First-principles data

MgZrZn [P4/nmm, tetragonal] by DFT-PBEsol → volume of the conventional unit cell 114.5 Å³, number of formula units Z 2